Simulation summary

We ran r²SCAN on Ga$_{3}$Hf$_{3}$Rh$_{2}$ in P$\bar{6}$2m and found that its intraband plasma frequency is 4.20 eV, its square root of the mean-square Fermi velocity is 5.01 ×10⁵ m/s, its ρ·λ is 15.5 ×10⁻¹⁶ Ω m², its plasma frequency along the direction where it is lowest is 3.17 eV, its maximum plasma frequency is 5.73 eV and its product of bulk resistivity and mean free path (ρ$_{0λ}$) along the optimal axis is 9.29 ×10⁻¹⁶ Ω m². We ran r²SCAN on AlIn$_{2}$Sr$_{8}$ in Immm and found that its intraband plasma frequency is 1.44 eV, its square root of the mean-square Fermi velocity is 2.48 ×10⁵ m/s, its ρ·λ is 65.6 ×10⁻¹⁶ Ω m², its plasma frequency along the direction where it is lowest is 1.09 eV, its maximum plasma frequency is 1.86 eV and its product of bulk resistivity and mean free path (ρ$_{0λ}$) along the optimal axis is 41.7 ×10⁻¹⁶ Ω m². We ran r²SCAN on La$_{2}$PPd$_{2}$Pt$_{6}$ in Amm2 and found that its intraband plasma frequency is 3.26 eV, its square root of the mean-square Fermi velocity is 4.16 ×10⁵ m/s, its ρ·λ is 20.8 ×10⁻¹⁶ Ω m², its plasma frequency along the direction where it is lowest is 2.44 eV, its maximum plasma frequency is 3.99 eV and its product of bulk resistivity and mean free path (ρ$_{0λ}$) along the optimal axis is 14.5 ×10⁻¹⁶ Ω m². When AgBiIn$_{3}$ in P2$_{1}$/m is calculated with r²SCAN+rVV10, the intraband plasma frequency is 5.75 eV, the square root of the mean-square Fermi velocity is 8.99 ×10⁵ m/s, the ρ·λ is 14.4 ×10⁻¹⁶ Ω m², the plasma frequency along the direction where it is lowest is 4.62 eV, the maximum plasma frequency is 6.58 eV and the product of bulk resistivity and mean free path (ρ$_{0λ}$) along the optimal axis is 11.4 ×10⁻¹⁶ Ω m². When Al$_{8}$Y in I4/mmm is calculated with r²SCAN, the intraband plasma frequency is 6.15 eV, the square root of the mean-square Fermi velocity is 8.07 ×10⁵ m/s, the ρ·λ is 11.5 ×10⁻¹⁶ Ω m², the plasma frequency along the direction where it is lowest is 6.11 eV, the maximum plasma frequency is 6.22 eV and the product of bulk resistivity and mean free path (ρ$_{0λ}$) along the optimal axis is 11.3 ×10⁻¹⁶ Ω m². We ran r²SCAN on Al$_{2}$CaPtSi in I4mm and found that its intraband plasma frequency is 4.74 eV, its square root of the mean-square Fermi velocity is 7.77 ×10⁵ m/s, its ρ·λ is 17.5 ×10⁻¹⁶ Ω m², its plasma frequency along the direction where it is lowest is 3.99 eV, its maximum plasma frequency is 5.07 eV and its product of bulk resistivity and mean free path (ρ$_{0λ}$) along the optimal axis is 15.6 ×10⁻¹⁶ Ω m². When FeGa$_{2}$Ta$_{6}$ in P$\bar{6}$2m is calculated with r²SCAN, the intraband plasma frequency is 3.72 eV, the square root of the mean-square Fermi velocity is 4.39 ×10⁵ m/s, the ρ·λ is 16.3 ×10⁻¹⁶ Ω m², the plasma frequency along the direction where it is lowest is 1.99 eV, the maximum plasma frequency is 5.80 eV and the product of bulk resistivity and mean free path (ρ$_{0λ}$) along the optimal axis is 6.79 ×10⁻¹⁶ Ω m². We ran r²SCAN on RuSi$_{3}$Y in I4mm and found that its intraband plasma frequency is 4.45 eV, its square root of the mean-square Fermi velocity is 5.95 ×10⁵ m/s, its ρ·λ is 15.8 ×10⁻¹⁶ Ω m², its plasma frequency along the direction where it is lowest is 4.02 eV, its maximum plasma frequency is 5.21 eV and its product of bulk resistivity and mean free path (ρ$_{0λ}$) along the optimal axis is 11.5 ×10⁻¹⁶ Ω m². When SbSn$_{3}$Te$_{2}$ in Immm is calculated with r²SCAN+rVV10, the intraband plasma frequency is 5.08 eV, the square root of the mean-square Fermi velocity is 8.87 ×10⁵ m/s, the ρ·λ is 18.6 ×10⁻¹⁶ Ω m², the plasma frequency along the direction where it is lowest is 4.44 eV, the maximum plasma frequency is 6.13 eV and the product of bulk resistivity and mean free path (ρ$_{0λ}$) along the optimal axis is 14.1 ×10⁻¹⁶ Ω m². When Au$_{2}$CaScSi$_{2}$ in P$\bar{6}$m2 is calculated with r²SCAN, the intraband plasma frequency is 3.98 eV, the square root of the mean-square Fermi velocity is 5.06 ×10⁵ m/s, the ρ·λ is 17.1 ×10⁻¹⁶ Ω m², the plasma frequency along the direction where it is lowest is 3.79 eV, the maximum plasma frequency is 4.35 eV and the product of bulk resistivity and mean free path (ρ$_{0λ}$) along the optimal axis is 13.0 ×10⁻¹⁶ Ω m². When CaLa$_{2}$PtSr in P4/mmm is calculated with r²SCAN, the intraband plasma frequency is 2.91 eV, the square root of the mean-square Fermi velocity is 3.57 ×10⁵ m/s, the ρ·λ is 22.2 ×10⁻¹⁶ Ω m², the plasma frequency along the direction where it is lowest is 2.52 eV, the maximum plasma frequency is 3.09 eV and the product of bulk resistivity and mean free path (ρ$_{0λ}$) along the optimal axis is 20.8 ×10⁻¹⁶ Ω m². When Dy (dysprosium) in Im$\bar{3}$m is calculated with r²SCAN, the intraband plasma frequency is 4.76 eV, the square root of the mean-square Fermi velocity is 3.57 ×10⁵ m/s and the ρ·λ is 8.36 ×10⁻¹⁶ Ω m².